Compound	Space group	Method	Result
MoFeF$_{6}$	Imma	r2SCAN+U	volume of the conventional unit cell 610.6 Å³; number of formula units Z 4
PbSiGe$_{2}$	P3m1	PET-OMat-S (machine-learned potential)	volume of the conventional unit cell 109.0 Å³; number of formula units Z 1
alpha-PtO2	P-3m1	rev-vdW-DF2	volume of the conventional unit cell (Z = 1) 35.09 Å³
Pb$_{4}$TlPd$_{3}$Cs	P6/mmm	r2SCAN	volume of the unit cell (9 atoms) 273.7 Å³
SrMgNI	P-3m1	PBEsol	unit cell volume (8 atoms) 171.0 Å³
NbSn3S8	C2/m	r2SCAN+D3(BJ)	unit cell volume 539.2 Å³; number of formula units Z 2
Ni$_{9}$Rh$_{2}$Cr	P4/mmm	SevenNet-l3i5 (machine-learned potential)	unit cell volume 138.2 Å³; number of atoms in the cell 12
alpha-KNO3	Pnma	HSE06	conventional cell volume (20 atoms) 329.6 Å³; volume per atom 16.48 Å³
W$_{2}$Ta	Fmmm	PET-OMAD-S (machine-learned potential)	cell volume V (Z = 4) 195.2 Å³; volume per atom 16.26 Å³
PuMg$_{4}$N$_{5}$	I4/m	r2SCAN	unit cell volume 216.4 Å³; number of formula units Z 2
Hg3InGa2Te3I3	P31m	r2SCAN+rVV10	unit cell volume 411.2 Å³; number of atoms in the cell 12
Bi4As3S	Pm	r2SCAN+rVV10	unit cell volume 215.9 Å³; number of formula units Z 1
fluorite-type MgF2	Fm-3m	PBEsol	cell volume V (Z = 4) 120.2 Å³
TlMo$_{3}$N	Pm$\bar{3}$m	r2SCAN	unit cell volume 73.17 Å³; number of formula units Z 1
TaNbSnC	R-3m	r2SCAN	unit cell volume (hexagonal axes, 24 atoms) 392.4 Å³
ZrSi$_{2}$O$_{6}$	C222	PBEsol	volume of the conventional unit cell 308.4 Å³; number of formula units Z 2; volume per atom 17.13 Å³
Ti8ZnSb2	C2/m	r2SCAN	unit cell volume (22 atoms) 387.8 Å³; volume per atom 17.63 Å³
Y2S2Se	P-3m1	PBE+D3(BJ)	unit cell volume (5 atoms) 160.5 Å³
Sc$_{3}$BO$_{6}$	Pnma	HSE06	unit cell volume 432.4 Å³; number of formula units Z 4; volume per atom 10.81 Å³
ZrGdP	I4/mmm	r2SCAN	volume of the conventional unit cell (12 atoms) 256.1 Å³
stannite-type ZnCu$_{2}$SiTe$_{4}$	-	r2SCAN	unit cell volume (16 atoms) 425.4 Å³; volume per atom 26.59 Å³
Cs4BiFeO6	Amm2	r2SCAN+U	unit cell volume 509.8 Å³; number of atoms in the cell 24; volume per atom 21.24 Å³
CuAl3O6	Pc	r2SCAN	volume of the unit cell 696.0 Å³; number of formula units Z 8
InZnCu$_{2}$S$_{4}$	I$\bar{4}$2m	r2SCAN	cell volume 316.5 Å³; number of atoms in the cell 16; volume per atom 19.78 Å³